| compound | symmetry | case | theory | remark | result |
|---|---|---|---|---|---|
| amorphous Lu1O1.29N0.14 on GaN | - | - | r²SCAN with hybrid band edges | a learned potential made the glass | hole barrier -0.05 eV |
| PdAgAu₄ | C2/m, monoclinic | - | LDA | - | density of states within about 0.2 eV of the Fermi level 0.321 states/eV per atom |
| Y₂S | P3̄m1, trigonal | - | r²SCAN+rVV10 | - | states at the Fermi level 0.51 per eV per atom |
| SmAuO2 | R-3m | - | r2SCAN | - | magnetic moment 1.2 μB per atom |
| Ni₆ZrSi₄ | P6̄m2, hexagonal | - | r2SCAN | metallic, and in good metals electrons carry most of the heat | electronic thermal conductivity by Wiedemann Franz at 300 K 16 W/(m K); bulk over shear modulus 2.40; longitudinal sound speed 6.75 km/s; transverse sound speed 3.49 km/s; mean sound speed 3.91 km/s; Debye temperature 508 K; minimum lattice thermal conductivity 1.5 W/(m K) |
| Ti₅Na₄O₁₂ | C2/m, monoclinic | - | r2SCAN | - | mean Bader basin volume (Na) 8.3 Å³; mean Bader basin volume (Ti) 7.0 Å³; mean Bader basin volume (O) 14.5 Å³ |
| A15 Mo3Ga | Pm-3n | - | r2SCAN | - | field gradient Vzz (Mo) 8.13 ×10²¹ V/m²; field gradient's asymmetry (Mo) 0.00; quadrupole coupling size (Mo) 4.33 MHz; highest NQR line (Mo) 1.30 MHz; field gradient Vzz (Ga) 0.00 ×10²¹ V/m² |
| Nb₃TaCu₄O₁₂ | C2, monoclinic | - | HSE06 | - | density 5.350 g/cm³; mean distance to the nearest neighbour 1.841 Å; lattice constant a 9.560 Å; lattice constant b 8.554 Å; lattice constant c 6.880 Å; β of the conventional cell 88.05 ° |
| (0001) Ag₂SrBaP₂ surface | P3̄m1, trigonal | half a plane of Ba termination above AgP, from the bulk band edges | HSE06 | The ionisation energy lies outside the usual range, so it may be wrong | surface ionization energy 1.2 eV |
| RbC₆O₂Br₄ | P2₁2₁2₁, orthorhombic | - | HSE06 | - | calculated least direct gap 2.51 eV |
| (101) SnCa₄P surface | P4/mmm, tetragonal | 12.3 Å film | PET-OMat-S (machine-learned potential) | - | surface energy 0.4 J/m² |
| ordered AgI₀.₂₅Br₀.₇₅ | I4̄2m, tetragonal | - | r²SCAN+rVV10 | - | mean Bader charge (Ag) 0.45 e; mean Bader charge (I) -0.31 e; mean Bader charge (Br) -0.49 e |
| K2SrNpSe4 | P2/m | - | r²SCAN+rVV10 | - | electron density of states mass 11 m_e; effective density of conduction states at 300 K 9.3e+20 per cm³; distance to the next conduction band of its spin 0.00 eV; hole mass 2.3 m_e; hole density of states mass 2.8 m_e; effective density of valence states at 300 K 1.2e+20 per cm³ |
| (101) MnCaB₄ surface | Pbam, orthorhombic | - | r2SCAN | - | surface energy 2.1 J/m² |
| Al₂CuZnPd₄ | Cmmm, orthorhombic | - | PBEsol | - | bulk modulus 177 GPa |
| GaHgBr₄ | P1̄, triclinic | at 6 GPa | G0W0+BSE | - | refractive index at 589 nm with excitons 2.314 |
| ordered YTe₀.₈Se₀.₂ | I4/mmm, tetragonal | - | r²SCAN+rVV10 | - | volume 28 Å³ per atom |
| Fm-3m MgS(100) on Pbam Bi2Al4O9(001) | - | - | r²SCAN+rVV10 with HSE06 band edges | - | valence offset (film less substrate) 1.04 eV; conduction offset (film less substrate) 1.01 eV |
| AlPtTa | F4̄3m, cubic | at 300 K | r2SCAN | - | cubic forces at classical thermal displacements percent of harmonic 12; four phonon percent of heat carrying phonons scattering 6; tunnelling percent of conductivity 0.00 |
| V₂TaCsO₈ | P2₁/m, monoclinic | - | r2SCAN | - | distance to the next valence band 0.00 eV |
| Ru₂NaGeN | Cmcm, orthorhombic | neutral N vacancy (V(N)), N-rich | r2SCAN | - | formation energy 2.2 eV |
| AlCoNb | Amm2, orthorhombic | - | r2SCAN | - | magnetic moment 0.0 μB per atom |
| VRuHfSi₂ | I4̄m2, tetragonal | - | HISS | - | magnetic moment 0.4 μB per atom |
| Al₄IrSrSi₂ | P4/mmm, tetragonal | - | PET-OMAD-S (machine-learned potential) | - | lowest optical phonon at the zone centre (negative if imaginary) 95.93 cm⁻¹ |